r2SCAN+rVV10 predicts that Ba6AlSb2 [No. 189] has a calculated band-gap energy of 0.0 eV. HSE06 predicts that BiGaSbO6 [P-31c] has a calculated band-gap energy of 0.0 eV. r2SCAN+rVV10 predicts that Ag3SbTe4 [No. 31] has a calculated band-gap energy of 0.0 eV. HSE06 predicts that a disordered solid solution of (Sr0.625Ca0.375)2SiO4 [No. 14] has a calculated band-gap energy of 6.3 eV. DD-r2SCANH with spin-orbit coupling gives Rb2SnCl2F2 [No. 62] a calculated band-gap energy of 6.4 eV. HSE06 predicts that Rb2CaCuBr6 [No. 123] has a calculated band-gap energy of 0.0 eV. r2SCAN+rVV10 gives BaAu2P [I-4m2] a calculated band-gap energy of 0.0 eV. r2SCAN predicts that CeAg2In [No. 225] has a calculated band-gap energy of 0.0 eV. PBEsol predicts that In3AlPAs3 [No. 25] (under an applied pressure of 2 GPa) has a calculated band-gap energy of 0.4 eV. HSE06 gives Na3Ce2NpTe6 [No. 12] a calculated band-gap energy of 1.6 eV. HSE06 predicts that Y3RuO7 [No. 38] has a calculated band-gap energy of 2.3 eV. DD-RSH-CAM gives TiAs2O6F2 [No. 164] (with the lattice vectors of HfAs2O6F2) a calculated band-gap energy of 6.3 eV. PBEsol predicts that a (0001) film of Mg3Bi2 (about 14 Å thick, with As for the outermost Bi) has a calculated band-gap energy of 0.4 eV. r2SCAN gives CePd2Si [No. 62] a calculated band-gap energy of 0.0 eV. HSE06 gives Pd3CuAg2O6 [No. 10] a calculated band-gap energy of 0.0 eV. PBEsol gives a (110)-oriented film of Y3Pt2Ni (~12 Å slab cut parallel to {110} of the cubic parent structure, with Co occupying the outermost Pt sites) a calculated band-gap energy of 0.0 eV. r2SCAN gives BaPd2SnAs [No. 129] a calculated band-gap energy of 0.0 eV. SCAN predicts that Sr2Y2Au2Se3S3 [No. 6] has a calculated band-gap energy of 0.8 eV. PBEsol predicts that Pb5Sn2Se2Te5 [No. 160] (under an applied pressure of 1 GPa) has a calculated band-gap energy of 0.2 eV. r2SCAN gives Sc4HfRh5 [No. 123] a calculated band-gap energy of 0.0 eV. HSE06 predicts that RbP4N7 [Pnma] has a calculated band-gap energy of 5.3 eV. r2SCAN gives brownmillerite Sr2In2O5 [Ima2] (+2.4% biaxial strain in the (100) plane, other dimensions held) a calculated band-gap energy of 1.4 eV. r2SCAN+rVV10 gives K2TlScCl6 [No. 146] a calculated band-gap energy of 3.7 eV. r2SCANh predicts that NaLi2LuP2 [No. 164] has a calculated band-gap energy of 1.2 eV.